Computed values

[r2SCAN meta-GGA] rutile titanium(IV) oxide, (V_{O} + Mg_{Ti}) complex (remark: sensitive to the host's soft mode): lowest energy found at a separation of 3.49 Å relative to the nearest-neighbor pair (charge state 0) = 0.36 eV, lowest energy found at a separation of 3.56 Å relative to the nearest-neighbor pair (charge state 0) = 0.25 eV, lowest energy found at a separation of 4.08 Å relative to the nearest-neighbor pair (charge state 0) = 0.45 eV, lowest energy found at a separation of 4.52 Å relative to the nearest-neighbor pair (charge state 0) = 0.22 eV, lowest energy found at a separation of 4.57 Å relative to the nearest-neighbor pair (charge state 0) = 0.31 eV
[r2SCAN meta-GGA] diamond cubic elemental silicon, (Ga_{Si} + As_{Si}) complex: lowest energy found at a separation of 3.85 Å relative to the nearest-neighbor pair (charge state 0) = 0.39 eV, lowest energy found at a separation of 4.52 Å relative to the nearest-neighbor pair (charge state 0) = 0.45 eV, lowest energy found at a separation of 5.45 Å relative to the nearest-neighbor pair (charge state 0) = 0.48 eV
[r2SCAN meta-GGA] hexagonal gallium mononitride, (Li_{Ga} + Ca_{Ga}) complex: lowest energy found at a separation of 4.5 Å relative to the nearest-neighbor pair (charge state -3) = -0.37 eV
[r2SCAN meta-GGA] cubic yttrium(III) oxide, (V_{O} + Hf_{Y}) complex: lowest energy found at a separation of 4.0 Å relative to the nearest-neighbor pair (charge state +3) = 0.11 eV, lowest energy found at a separation of 4.22 Å relative to the nearest-neighbor pair (charge state +3) = 0.03 eV, lowest energy found at a separation of 4.47 Å relative to the nearest-neighbor pair (charge state +3) = -0.04 eV, lowest energy found at a separation of 4.49 Å relative to the nearest-neighbor pair (charge state +3) = -0.03 eV, lowest energy found at a separation of 4.5 Å relative to the nearest-neighbor pair (charge state +3) = 0.08 eV, lowest energy found at a separation of 4.51 Å relative to the nearest-neighbor pair (charge state +3) = 0.08 eV
[r2SCAN meta-GGA] diamond-cubic germanium, (V_{Ge} + B_{Ge}) complex: lowest energy found at a separation of 4.01 Å relative to the nearest-neighbor pair (charge state -1) = -0.07 eV, lowest energy found at a separation of 4.71 Å relative to the nearest-neighbor pair (charge state -1) = -0.08 eV, lowest energy found at a separation of 5.68 Å relative to the nearest-neighbor pair (charge state -1) = -0.06 eV
[r2SCAN meta-GGA] α-quartz germanium oxide [P3121], (N_{O} + N_{O}) complex: lowest energy found at a separation of 3.93 Å relative to the nearest-neighbor pair (charge state -2) = 0.01 eV
[r2SCAN meta-GGA] rutile SnO2 [P42/mnm], Al on Sn's site next to Ta on Sn's site: lowest energy found at a separation of 4.76 Å relative to the nearest-neighbor pair (charge state 0) = 0.19 eV
[r2SCAN meta-GGA] rhombohedral LaAlO3 [R-3c], F on O's site next to a vacancy of O: lowest energy found at a separation of 3.57 Å relative to the nearest-neighbor pair (charge state +3) = -0.15 eV, lowest energy found at a separation of 4.03 Å relative to the nearest-neighbor pair (charge state +3) = -0.16 eV, lowest energy found at a separation of 4.56 Å relative to the nearest-neighbor pair (charge state +3) = -0.12 eV, lowest energy found at a separation of 4.74 Å relative to the nearest-neighbor pair (charge state +3) = -0.13 eV, lowest energy found at a separation of 4.93 Å relative to the nearest-neighbor pair (charge state +3) = -0.14 eV, lowest energy found at a separation of 5.36 Å relative to the nearest-neighbor pair (charge state +3) = -0.11 eV
[r2SCAN meta-GGA] zinc-blende gallium monoarsenide, (Zn_{Ga} + Si_{Ga}) complex: lowest energy found at a separation of 5.67 Å relative to the nearest-neighbor pair (charge state 0) = 0.09 eV
[r2SCAN meta-GGA] 2H-molybdenum(IV) sulfide, (Re_{Mo} + O_{S}) complex: lowest energy found at a separation of 3.98 Å relative to the nearest-neighbor pair (charge state +1) = -0.18 eV, lowest energy found at a separation of 4.61 Å relative to the nearest-neighbor pair (charge state +1) = -0.20 eV, lowest energy found at a separation of 5.08 Å relative to the nearest-neighbor pair (charge state +1) = -0.17 eV
[r2SCAN meta-GGA] wurtzite aluminium nitride [P63mc], (Zr_{Al} + C_{N}) complex: lowest energy found at a separation of 3.08 Å relative to the nearest-neighbor pair (charge state 0) = -0.26 eV, lowest energy found at a separation of 3.64 Å relative to the nearest-neighbor pair (charge state 0) = 0.35 eV, lowest energy found at a separation of 4.37 Å relative to the nearest-neighbor pair (charge state 0) = 0.55 eV
[r2SCAN meta-GGA] bixbyite In2O3 [Ia-3], Hf on In's site next to Mo on In's site (remark: Hf_In–Mo_In(+4) may not be converged): lowest energy found at a separation of 5.08 Å relative to the nearest-neighbor pair (charge state +4) = -0.12 eV, lowest energy found at a separation of 5.13 Å relative to the nearest-neighbor pair (charge state +4) = -0.15 eV